Crystal; Space group; Method; Remark; Highest zone-center phonon frequency [cm-1]
Sb2O5 (antimony(V) oxide); No. 15; DFT (r2SCAN); without LO-TO splitting; 862
Ba2P2O7 (barium diphosphate); No. 62; DFT (r2SCAN); without LO-TO splitting; 1159
Ca2NF (calcium nitride fluoride); No. 227; PET-MAD-S 1.6 (machine-learned potential); without LO-TO splitting; 537
GaZr3; No. 59; DFT (PBEsol); without LO-TO splitting; 209
Ga3AgAs2Se2; No. 115; DFT (PBEsol); without LO-TO splitting; 270
Tl(IO3)3 (thallium(III) iodate); No. 148; r2SCAN+rVV10; without LO-TO splitting; 805
VNb2O6; No. 136; r2SCAN+U; "has imaginary modes; without LO-TO splitting"; 793
Na2H2I3Br; No. 42; DFT (r2SCAN); without LO-TO splitting; 1074